| Compound | Symmetry | Case | Functional | Remark | Result |
|---|---|---|---|---|---|
| MgNiAl3 | P21/m | - | r2SCAN | - | minimum Ni–Al interatomic distance 2.35 Å; minimum Mg–Ni interatomic distance 2.73 Å |
| LaFePoO6 | P-31c | - | r2SCAN+U | - | average net Bader charge per La atom 2.31 e; average net Bader charge per Fe atom 1.94 e; average net Bader charge per Po atom 3.01 e; average net Bader charge per O atom -1.21 e |
| W3MoCr4 | P4/mmm | - | r2SCAN | - | C11 520 GPa; C12 159 GPa; C13 157 GPa; C33 516 GPa; C44 115 GPa; C66 116 GPa |
| Mg5CdS6 | P31m | - | r2SCAN+U, scaled to measurement | - | Mn²⁺ emission energy (r2SCAN+U) 2.35 eV |
| Sc3Ti | Pmm2 | - | r2SCAN | - | unscreened plasma frequency 1.09 eV; rms band velocity at the Fermi level 1.03 ×10⁵ m/s; ρ_0 × λ 46.3 ×10⁻¹⁶ Ω m²; minimum plasma frequency 0.80 eV; largest principal plasma frequency 1.46 eV; ρ_0λ along the best axis 27.2 ×10⁻¹⁶ Ω m² |
| BaCaBe2(BO3)2F2 | P-3c1 | - | r2SCAN | - | m_h (∥ ab) 2.5 m0; hole effective mass along the c axis 38 m0 |
| AuInO2 | P63/mmc | - | the RPA on the volume (on r2SCAN's orbitals) | - | V_RPA 14.73 A^3/atom |
| Ba2TiS4 | P21/m | N_S, Wyckoff position 4f (-0.01, 0.01, 0.72), growth conditions most favorable for the defect | r2SCAN+rVV10 with HSE06 band edges | - | defect formation energy E^f for a mid-gap Fermi level 2.57 eV |
| Li7NbO6 | R3 | - | r2SCAN | - | average volume per atom 9.1 A^3/atom |
| CuNi3Se6 | R3 | - | r2SCAN | - | wavelength of the dip in reflectivity 700 nm; R at the reflectance dip 61 % |
| Ca2SmRh | P3m1 | - | r2SCAN, from the optical spectrum | - | intraband plasma frequency 2.27 eV |
| K2YO6I | Fm-3m | biaxially strained by +2% in the (001) plane | HSE06 | - | average volume per atom 14.3 A^3/atom |
| hexagonal Co(0001) contact on hexagonal ZnO(0001)B, fit 2 | - | - | r2SCAN+rVV10 with HSE06 band edges | this method failed a lab check: a barrier's change between two metals on one substrate | electron Schottky barrier 0.211 eV; hole Schottky barrier 2.31 eV |
| Mg4Te3S | Pmn21 | N_S | r2SCAN+rVV10 with HSE06 band edges | further charges may be stable | emission linewidth at 300 K for electron capture by the 0 charge state 0.51 eV |
| Ta3NbRu2 | Amm2 | - | HSE06 | - | average volume per atom 16.4 A^3/atom |
| Sc(SeH)Se | Pmn21 | - | HSE06 | - | theoretical minimum direct band gap 2.03 eV; theoretical E_g^SOC 1.53 eV |